Computed values

Q: What does DFT-r2SCAN give for the (01-11) surface of MgTiAs2O6 (space group P3m1)?
A: The surface energy is 0.7 J/m².

Q: What does DFT-r2SCAN give for orthorhombic S₂Sc₂Te (100) (space group Fdd2)?
A: The surface energy is 0.3 J/m².

Task: estimate the mBEEF result for the (110) surface of PuRu (space group Pm-3m) (9.4 Å film) (remark: doubtful: it includes the strain energy of another functional's geometry).
Answer: surface energy 1.0 J/m²

Task: estimate the r²SCAN+rVV10 result for the (331) surface of MgTe (space group F-43m) (remark: may be polar).
Answer: surface energy 0.7 J/m²